compound & symmetry & method & result \\
\hline
triclinic C$_{8}$H$_{6}$Cl$_{2}$LiN$_{2}$O$_{5}$ & P$\bar{1}$ & r2SCAN with spin–orbit coupling & energy separation of the spin-split valence bands 0.00 meV; α (VB spin splitting) 0.00 eV Å; conduction-electron spin splitting 0.00 meV; CB spin-splitting coefficient α 0.00 eV Å \\
tetragonal Hg$_{4}$CaF$_{12}$ & I4/mmm & r²SCAN & principal component of the electric field gradient at the calcium site -0.85 ×10²¹ V/m²; Ca-site field-gradient asymmetry parameter 0.00; Ca NQCC (absolute value) 0.838 MHz; highest pure quadrupole resonance frequency of calcium 0.180 MHz \\
tetragonal Sc$_{4}$CSb$_{2}$ & I4/mmm & r²SCAN & elastic stiffness C11 175 GPa; elastic stiffness C12 24.5 GPa; elastic stiffness C13 44.2 GPa; elastic stiffness C33 176 GPa; elastic stiffness C44 29.4 GPa; elastic stiffness C66 58.0 GPa \\
LaNiSn & Pnma & r²SCAN & bulk modulus B 70 GPa \\